According to r2SCAN+rVV10, C₉H₁₁N₃O₂ (space group Cc) has a mean C Bader volume of 9.7 Å3, a mean H Bader volume of 5.5 Å3, a mean O Bader volume of 15.7 Å3 and a mean N Bader volume of 13.8 Å3.
At the r2SCAN level, Cr5FeIr6 (space group Immm) shows a mean Cr Bader volume of 9.4 Å3, a mean Fe Bader volume of 9.8 Å3 and a mean Ir Bader volume of 17.5 Å3.